DFT results

Y$_2$ZnS$_4$ (Pnma), F-on-S substitution, Wyckoff position 4c at (0.07, 0.25, 0.74) by r²SCAN with HSE06 band edges → PL band width W(300 K) for hole capture by the -1 state 0.56 eV
SmAsS (Pnma) by r2SCAN meta-GGA → CIE 1976 lightness 72, color coordinate a* 0.00, CIE b* 9, chroma C* 9
Sr2Pb2Cu3CmO8 (P2/m) by r²SCAN+U → calculated electronic band gap 0.79 eV
hedenbergite (CaFeSi$_2$O$_6$) by optB88-vdW → magnetization M 0.40 μ_B/atom
CdSe/CdS on CdS0.5Se0.5(001) by HSE06 + SOC → conduction band step from CdSe to CdS 0.137 eV, valence band step from CdS to CdSe 0.509 eV, calculated band gap of CdSe 1.35 eV, calculated band gap of CdS 2.00 eV
CaYPtCu (F-43m) by r2SCAN meta-GGA → DOS(E$_F$) 0.58 per eV per atom
WMoSe$_3$S (P-6m2) by r²SCAN + SOC (remark: The undoped crystal's own electrons and holes change the coefficient by 10 μV/K or more up to 10¹⁸ per cm³ at 600 K and up to 10¹⁹ at 900 K, and the second set's often at heavier doping and lower temperature too. Those values, of which some even have their sign reversed, hang on the gap, and on giving electrons and holes the same relaxation time. r2SCAN usually makes a gap too narrow. HSE06 gives these bands a gap of 0.79 eV) → σ/τ (undoped, 300 K) 2.5e-05 ×10¹⁸ per Ω m s, σ/τ (undoped, 600 K) 0.017 ×10¹⁸ per Ω m s, σ/τ (undoped, 900 K) 0.18 ×10¹⁸ per Ω m s
FeTaTe$_2$ (P2$_1$/c) by r²SCAN+rVV10 → modulus of elasticity in shear 17.5 GPa, elastic modulus 45.6 GPa, Poisson's ratio 0.30, D$_{calc}$ 8.68 g/cm³, bulk modulus −V(∂P/∂V) 33.0 GPa, universal elastic anisotropy index 28
Co$_3$Ga$_3$Ge (R-3m) by r2SCAN meta-GGA → mean Co Bader volume 12.2 Å^3, mean Ga Bader volume 13.0 Å^3, mean Ge Bader volume 15.2 Å^3
WAs2O8 (C2/m) by r²SCAN+rVV10 → energy above hull (E$_{hull}$) 69 meV/atom, cohesive energy 4.97 eV/atom, D$_{calc}$ 5.31 g/cm³, SOC-corrected formation energy -1.576 eV/atom
Bi$_2$Ir$_2$Te$_3$ (R-3m) by r²SCAN+D4 → formation energy from the elements 0.01 eV/atom
Ba$_2$SrZr$_2$PbO$_9$ (P-3m1) by DFT-LDA (remark: doubtful: it includes the strain energy of another functional's geometry) → formation energy referenced to the P-3m1 phases of Ba$_3$Zr$_2$PbO$_9$ and Sr$_3$Zr$_2$PbO$_9$ -0.220 meV/atom
Sr2Sc2Bi2P (I4/mmm) by r²SCAN+rVV10 → ε$_1$ at 633 nm 10, imaginary relative permittivity (2nk) at 633 nm 11
Mg3ZnTe4 (I-42m) by r2SCAN meta-GGA → formation energy from the elements -0.93 eV/atom
Mg$_3$ZrTi$_2$N$_6$ (C2/m) by r2SCAN meta-GGA → m$_h$* along b 0.43 m_0, hole effective mass along a 0.43 m_0, hole effective mass m$_h$* normal to the (001) plane 2.1 m_0
Ca2V2O7 (C2/m), La on Ca's site, in the growth that favours it most by r²SCAN with HSE06 band edges (remark: further charges may be stable) → formation energy at the VBM for charge state +1 -2.99 eV
ordered Mg$_{0.25}$Zn$_{0.75}$Se (I-42m) by r²SCAN shifted to the HSE06 gap → calculated onset–gap separation (E$_{onset}$ − E$_{gap}$) 0.02 eV, E$_{onset}$ (direct absorption, α = 10/μm) 3.89 eV, direct-transition absorption coefficient α(589 nm) 0.00 per μm, ideal PCE at 0.5 μm absorber thickness (direct transitions only) 8.4 %
Ta2PdS6 (C2/m), P on S's site, site 4i at 0.01 0 0.24, in the growth that favours it most by r²SCAN+rVV10 with HSE06 band edges → formation energy at the VBM for charge state +1 2.25 eV, formation energy at the VBM for charge state 0 1.85 eV, formation energy at the VBM for charge state -1 1.90 eV
La$_5$Ge$_3$F (I4/mcm) by r2SCAN meta-GGA → N_5d(E$_F$) of La in states/(eV·La atom) 1.02, N_4f(E$_F$) of La in states/(eV·La atom) 0.096, N_4s(E$_F$) of Ge in states/(eV·Ge atom) 0.013, N_4p(E$_F$) of Ge in states/(eV·Ge atom) 0.14, N_2p(E$_F$) of F in states/(eV·F atom) 0.050
Ca$_6$Mg$_2$N (Fm-3m) by HSE06 hybrid DFT → cell volume per atom 30.9 A^3/atom
SrTi2O5 (Cmcm), holes by HSE06 + SOC → thermopower at 900 K for a doping level of 1e+18 cm⁻³ 753 uV/K, thermopower at 900 K for a doping level of 1e+19 cm⁻³ 555 uV/K, thermopower at 900 K for a doping level of 1e+20 cm⁻³ 357 uV/K, thermopower at 900 K for a doping level of 1e+21 cm⁻³ 170 uV/K
AgBiP$_2$S$_6$ (P-1) by r²SCAN+rVV10 shifted to the HSE06 gap → calculated onset–gap separation (E$_{onset}$ − E$_{gap}$) 0.64 eV, E$_{onset}$ (direct absorption, α = 10/μm) 3.13 eV, direct-transition absorption coefficient α(589 nm) 0.00 per μm, ideal PCE at 0.5 μm absorber thickness (direct transitions only) 9.3 %
orthorhombic PtGe(101)/cubic BAs(110) stack by r²SCAN+rVV10 with HSE06 band edges (remark: this method failed a lab check: a barrier's change between two metals on one substrate) → barrier height Φ$_{Bn}$ 1.55 eV, barrier height Φ$_{Bp}$ 0.205 eV
Sn$_2$As$_2$Te$_5$ (P-3m1), (0001) plane strained biaxially by +2% by DFT-LDA (remark: doubtful: differences from other cells or methods may come from unequal k-meshes, smearings or other settings) → lowest optical phonon frequency at Γ (imaginary shown as negative) -31.02 1/cm